Computed values

We ran r2SCAN+rVV10 with HSE06 band edges on Fm-3m CaF2(110) on I4/mmm BaO2(001) and found that its valence band offset ΔEv (positive if lower in BaO2) is -3.76 eV and its conduction band offset ΔEc (positive if lower in BaO2) is 1.87 eV.
When monoclinic Gd3BiO3(100) with a cubic CaS(100) overlayer is calculated with r2SCAN+rVV10 with HSE06 band edges (remark: 4f levels left out), the valence band offset ΔEv (positive if lower in Gd3BiO3) is -3.25 eV and the conduction band offset ΔEc (positive if lower in Gd3BiO3) is -0.48 eV.
We ran r2SCAN+rVV10 with HSE06 band edges on cubic BP(110) with an ilmenite-type CaSnO3(10-14) overlayer and found that its valence band offset ΔEv (positive if lower in BP) is -3.28 eV and its conduction band offset ΔEc (positive if lower in BP) is -0.43 eV.
We ran r2SCAN+rVV10 with dielectric-dependent hybrid r2SCAN band edges on tetragonal CuAlSe2(110) with a cubic AlAs(110) overlayer, fit 3 (remark: this method missed its lab check) and found that its valence band offset ΔEv (positive if lower in CuAlSe2) is 0.20 eV and its conduction band offset ΔEc (positive if lower in CuAlSe2) is -0.12 eV.
We ran r2SCAN+rVV10 with HSE06 band edges on F-43m TmNiSb(110) on I-42d AgAlSe2(101) (remark: 4f levels left out) and found that its valence band offset ΔEv (positive if lower in AgAlSe2) is 1.43 eV and its conduction band offset ΔEc (positive if lower in AgAlSe2) is -0.50 eV.
When cubic Ge(110) with a cubic CuBr(110) overlayer, fit 2 is calculated with r2SCAN+rVV10 with HSE06 band edges (remark: this method missed its lab check), the valence band offset ΔEv (positive if lower in Ge) is -0.87 eV and the conduction band offset ΔEc (positive if lower in Ge) is 0.65 eV. Experimentally, the interface of Ge with CuBr has a valence band offset of 0.7 eV (Ge's edge is the higher, photoemission) and a conduction band offset of 1.6 eV (CuBr's edge is the higher, photoemission).
When I4/mmm Bi2O2Se(112) on Cmcm BaPdS2(010) is calculated with r2SCAN+rVV10 with HSE06 band edges, the valence band offset ΔEv (positive if lower in BaPdS2) is -0.165 eV and the conduction band offset ΔEc (positive if lower in BaPdS2) is -0.419 eV.
When Fm-3m Xe(110) on Cmc21 Mg2PN3(100) is calculated with r2SCAN+rVV10 with HSE06 band edges, the valence band offset ΔEv (positive if lower in Mg2PN3) is -3.87 eV and the conduction band offset ΔEc (positive if lower in Mg2PN3) is -2.05 eV.
When double perovskite Ca3WO6(10-1) with a monoclinic BiSe2(100) overlayer is calculated with r2SCAN+rVV10 with HSE06 band edges, the valence band offset ΔEv (positive if lower in Ca3WO6) is 2.38 eV and the conduction band offset ΔEc (positive if lower in Ca3WO6) is -1.29 eV.
When orthorhombic Bi2SiO5(110) with a cubic SrO(100) overlayer is calculated with r2SCAN+rVV10 with HSE06 band edges, the valence band offset ΔEv (positive if lower in Bi2SiO5) is 0.33 eV.
We ran r2SCAN+rVV10 with HSE06 band edges on tetragonal AlGaAs2(100) [zincblende (110)] with an orthorhombic Ag2SeO4(011) overlayer and found that its valence band offset ΔEv (positive if lower in AlGaAs2) is -1.91 eV and its conduction band offset ΔEc (positive if lower in AlGaAs2) is -1.63 eV.
We ran r2SCAN+rVV10 with HSE06 band edges on Fd-3m Si(110) on Pnma LaFeO3(100) and found that its valence band offset ΔEv (positive if lower in LaFeO3) is 2.31 eV and its conduction band offset ΔEc (positive if lower in LaFeO3) is -0.233 eV.
We ran r2SCAN+rVV10 with HSE06 band edges on tetragonal PdS(001) with a tetragonal LaOCl(001) overlayer and found that its valence band offset ΔEv (positive if lower in PdS) is -2.43 eV and its conduction band offset ΔEc (positive if lower in PdS) is 2.29 eV.
We ran r2SCAN+rVV10 with HSE06 band edges on P-3m1 CaI2(0001) on Fm-3m BaF2(111) and found that its valence band offset ΔEv (positive if lower in BaF2) is 2.20 eV and its conduction band offset ΔEc (positive if lower in BaF2) is -2.36 eV.
When R-3m CaCN2(01-12) on F-43m GaN(110) is calculated with r2SCAN+rVV10 with HSE06 band edges, the valence band offset ΔEv (positive if lower in GaN) is -0.59 eV and the conduction band offset ΔEc (positive if lower in GaN) is 1.26 eV.
We ran r2SCAN+rVV10 with HSE06 band edges on chalcopyrite AgAlTe2(110) with a tetragonal MgH2(100) overlayer and found that its valence band offset ΔEv (positive if lower in AgAlTe2) is -2.47 eV and its conduction band offset ΔEc (positive if lower in AgAlTe2) is 0.44 eV.
When orthorhombic Rh2S3(100) with an orthorhombic PbZrO3(001) overlayer is calculated with r2SCAN+rVV10 with HSE06 band edges, the valence band offset ΔEv (positive if lower in Rh2S3) is -1.49 eV and the conduction band offset ΔEc (positive if lower in Rh2S3) is 0.89 eV.
When orthorhombic TiP2S6(100) with a TiO2(112) (I41/amd) overlayer is calculated with r2SCAN+rVV10 with HSE06 band edges, the valence band offset ΔEv (positive if lower in TiP2S6) is -2.20 eV and the conduction band offset ΔEc (positive if lower in TiP2S6) is -0.94 eV.
We ran r2SCAN+rVV10 with HSE06 band edges on rhombohedral ZnGeO3(0001) with a hexagonal MoS2(0001) overlayer and found that its valence band offset ΔEv (positive if lower in ZnGeO3) is 1.37 eV and its conduction band offset ΔEc (positive if lower in ZnGeO3) is -1.65 eV.
When trigonal Ge2As2Te5(0001) with a tetragonal Zr3GeO8(001) overlayer is calculated with r2SCAN+rVV10 with HSE06 band edges, the valence band offset ΔEv (positive if lower in Ge2As2Te5) is -3.87 eV and the conduction band offset ΔEc (positive if lower in Ge2As2Te5) is 1.39 eV.